Computed values

Within r²SCAN+U shifted to the HSE06 gap, monoclinic NiCrO4·H2O (C2/c, No. 15) is found to have a refractive index at 589 nm (at 7° from c) of 2.11, a refractive index at 589 nm (along b) of 2.20 and a refractive index at 589 nm (nearly perpendicular to the bc plane) of 2.30.